- SnBeK₂Se₄ (No. 82): HSE calculated band gap Eg 2.6 eV
- In₂O₅P (No. 12): DD-RSH-CAM with spin-orbit coupling calculated band gap Eg 4.2 eV
- calcium dioxide (No. 15): HSE calculated band gap Eg 5.2 eV
- NiPNO5 (Pmn21): r2SCAN+U+rVV10 calculated band gap Eg 1.5 eV